| formula | space group | functional | remark | result |
|---|---|---|---|---|
| C40 TaGe$_2$ | - | PET-OMAD-S (machine-learned potential) | - | conventional cell volume (Z = 3) 142.2 Å³; volume per atom 15.80 Å³ |
| MnIrNiAl | Pmmm | r2SCAN | doubtful: it relaxed to a cell whose proportions differ from the given one's by over 8% | volume of the unit cell (4 atoms) 52.16 Å³ |
| CeCuPb | P6$_3$/mmc | PBEsol | - | volume of the conventional unit cell (Z = 2) 137.7 Å³ |
| marcasite CoN$_2$ | - | r2SCAN | - | unit cell volume (6 atoms) 45.66 Å³; volume per atom 7.610 Å³ |
| BaWF$_6$ | R-3m | PBEsol | doubtful: it relaxed to a cell whose proportions differ from the given one's by over 8% | unit cell volume (hexagonal axes) 354.8 Å³; number of formula units Z 3 |
| Mn$_2$Ni$_3$Bi$_4$ | P4$_2$/m | r2SCAN | - | volume of the unit cell 378.5 Å³; number of formula units Z 2; volume per atom 21.03 Å³ |
| AlB2-type CrB$_2$ | - | LDA | doubtful | volume of the conventional unit cell (Z = 1) 21.49 Å³ |
| CdSeO$_3$ | Pnma | r²SCANh | - | unit cell volume (20 atoms) 270.4 Å³ |
| KTl2Cu2F7 | I4/mmm | r2SCAN | - | unit cell volume 363.1 Å³; number of atoms in the cell 24; volume per atom 15.13 Å³ |
| Mg$_2$TaO$_4$ | Imm2 | r2SCAN | - | volume of the conventional unit cell 315.8 Å³; number of atoms in the cell 28 |
| ZrIr$_2$Ga | I4/mmm | LDA | - | unit cell volume 121.6 Å³; number of atoms in the cell 8 |
| Ca2FeMoO6 | R3 | r2SCAN | - | cell volume (hexagonal axes, 30 atoms) 345.9 Å³; volume per atom 11.53 Å³ |
| C15 NaPt$_2$ | Fd-3m | PBE | - | cell volume V 435.0 Å³; number of formula units Z 8 |
| MoCuAl | Imma | EAM (force field) | - | unit cell volume 178.4 Å³; number of atoms in the cell 12 |
| Sm$_2$CoNiIn | Pbam | PBE | - | unit cell volume (20 atoms) 423.2 Å³; volume per atom 21.16 Å³ |
| KNbWO$_6$ | Ima2 | r²SCAN+rVV10 | - | conventional cell volume 562.3 Å³; number of atoms in the cell 36 |
| Ti$_3$GeO$_8$ | P2/m | r2SCAN | - | cell volume 121.8 Å³; number of formula units Z 1 |
| FeSbSe | P2$_1$/c | r²SCAN+rVV10 | - | cell volume (12 atoms) 213.2 Å³ |
| ZnSeS | P2$_1$3 | r2SCAN | - | conventional cell volume 230.4 Å³; number of formula units Z 4 |
| Cs$_2$NaRhCl$_6$ | Fm-3m | PBEsol | - | unit-cell volume (Z = 4) 1061 Å³ |
| Cs$_2$As$_2$P | Fmmm | PBEsol+D3(BJ) | - | unit cell volume (40 atoms) 1396 Å³ |
| rock-salt KCl | Fm-3m | PBEsol | - | unit-cell volume (Z = 4) 243.2 Å³ |
| Hf$_4$Co$_2$In$_4$Sn | P2/m | r2SCAN | - | cell volume V 218.6 Å³; number of atoms in the cell 11 |
| Na$_2$BiInBr$_6$ | R3 | r²SCAN+rVV10 | - | volume of the conventional unit cell (hexagonal axes, 30 atoms) 984.3 Å³ |
| Sr$_2$Au | Fm-3m | r2SCAN | - | unit-cell volume 444.2 Å³; number of atoms in the cell 12; volume per atom 37.01 Å³ |
| NaLuS$_2$ | R-3m | PBE+D3 | - | conventional cell volume (hexagonal axes, Z = 3) 255.5 Å³; volume per atom 21.29 Å³ |
| CdMnS2 | R-3m | MACE-MPA-0 (machine-learned potential) | - | unit cell volume (hexagonal axes, Z = 3) 233.0 Å³; volume per atom 19.41 Å³ |
| BeGeN$_2$ | I-42d | HSE06 | - | volume of the conventional unit cell (16 atoms) 146.1 Å³ |
| C$_{38}$H$_{38}$O$_2$ | P-1 | r²SCAN+rVV10 | - | unit cell volume (78 atoms) 672.4 Å³ |
| La2Pd3Au4 | Fmmm | r2SCAN | - | volume of the conventional unit cell 720.7 Å³; number of formula units Z 4 |
| SrMg$_2$O$_3$ | Pmmn | r²SCAN+rVV10 | - | volume of the unit cell (Z = 8) 601.9 Å³ |
| KCdCl$_3$ | Pm-3m | PET-OMAD-S (machine-learned potential) | - | volume of the conventional unit cell (Z = 1) 137.1 Å³ |